| compound | symmetry | functional | remark | result |
|---|---|---|---|---|
| SrMgO2 (strontium magnesium oxide) | Cmcm | rigid-ion Morse (force field) | - | unit cell volume 226.8 Å³; number of formula units Z 4 |
| Sn2TiO4 | P42/mbc | CHGNet 0.3.0 (machine-learned potential) | - | unit-cell volume 442.2 Å³; number of formula units Z 4 |
| Ta8BP3 | P422 | PBEsol | - | unit-cell volume 177.4 Å³; number of atoms in the cell 12 |
| silica | P1 | PBE | - | volume of the unit cell (12 atoms) 208.8 Å³ |
| K3AlO3 | C2/m | r²SCAN | - | unit cell volume (Z = 4) 480.5 Å³ |
| cubic perovskite CaSnO3 | Pm-3m | PBEsol | - | unit-cell volume 64.93 Å³; number of formula units Z 1 |
| Nb2Mo2O11 (niobium molybdenum oxide) | R-3m | r²SCAN | - | conventional cell volume (hexagonal axes, Z = 3) 709.2 Å³ |
| SrRhBi2 intermetallic | Immm | r²SCAN+rVV10 | - | volume of the conventional unit cell (32 atoms) 866.6 Å³; volume per atom 27.08 Å³ |
| Nb3B4 (niobium boride) | Immm | optB88-vdW | - | cell volume (Z = 2) 147.7 Å³; volume per atom 10.55 Å³ |
| TiSe3 | P21/m | HSE06+D3(BJ) | - | unit cell volume 159.8 Å³; number of formula units Z 2 |
| CdFeMn4O8 (cadmium iron manganese oxide) | F-43m | PBE+U | - | conventional cell volume 672.0 Å³; number of formula units Z 4; volume per atom 12.00 Å³ |
| Lu3ZrO | Pm-3m | OFR2 | - | cell volume 102.4 Å³; number of atoms in the cell 5 |
| HfSn2SiO6 | R3 | rVV10 | - | unit cell volume (hexagonal axes, Z = 3) 469.5 Å³ |
| HfZrTiSe6 (hafnium zirconium titanium selenide) | Cm | PBE+D3(BJ) | - | unit cell volume (18 atoms) 413.6 Å³ |
| CsScSe2 | R3m | N12 | - | unit-cell volume (hexagonal axes, Z = 3) 340.7 Å³ |
| Ru2HfSi | Fm-3m | r²SCAN | - | unit cell volume (16 atoms) 231.7 Å³ |
| Sn2C (tin carbide) | P-3m1 | r²SCAN | - | unit cell volume (24 atoms) 693.1 Å³; volume per atom 28.88 Å³ |
| LiAlBiNbO6 | Pm | PBEsol | - | unit cell volume (10 atoms) 117.6 Å³ |
| Cs3Sn2F7 (cesium tin fluoride) | Fmm2 | r²SCAN | - | unit cell volume 1161 Å³; number of formula units Z 4 |
| Ca3Sb2 | P-3m1 | rSCAN | doubtful: it relaxed to a cell whose proportions differ from the given one's by over 8% | volume of the conventional unit cell 170.7 Å³; number of formula units Z 1 |
| Ga2Li2S3Te | C2 | SevenNet-0 (machine-learned potential) | - | unit-cell volume 362.3 Å³; number of formula units Z 2; volume per atom 22.64 Å³ |
| SnGeSe4 | P-42c | revTPSS | - | unit-cell volume 352.3 Å³; number of formula units Z 2 |
| potassium fluoride | Fm-3m | PET-OMAD-S+D3(BJ) (machine-learned potential) | - | volume of the conventional unit cell 143.0 Å³; number of formula units Z 4 |
| InGa4Bi5 intermetallic | I-4m2 | SevenNet-l3i5 (machine-learned potential) | - | unit cell volume (20 atoms) 695.0 Å³; volume per atom 34.75 Å³ |
| Sr3OS2 | P-3m1 | SevenNet-0 (machine-learned potential) | - | cell volume (Z = 1) 145.5 Å³; volume per atom 24.24 Å³ |
| Zr5TaSb3 (zirconium tantalum antimonide) | Immm | r²SCAN | - | volume of the conventional unit cell 797.8 Å³; number of atoms in the cell 36 |
| AuAl8 intermetallic | I4/mmm | PBEsol | - | cell volume (Z = 2) 291.2 Å³ |
| Ga13Sb12Se13 | P3 | r²SCAN+D4 | - | unit cell volume (76 atoms) 2269 Å³ |
| HgAgTeI | P212121 | r²SCAN+rVV10 | - | cell volume V (Z = 4) 533.3 Å³; volume per atom 33.33 Å³ |
| MgMn4Sn6 intermetallic | I-42m | r²SCAN | - | cell volume (22 atoms) 469.7 Å³; volume per atom 21.35 Å³ |
| Pt3PdSe8 | P2/m | r²SCAN+D3(BJ) | - | volume of the unit cell (Z = 1) 268.9 Å³ |
| Rb2PdH3 | Immm | r²SCAN+rVV10 | - | volume of the conventional unit cell (Z = 2) 221.5 Å³ |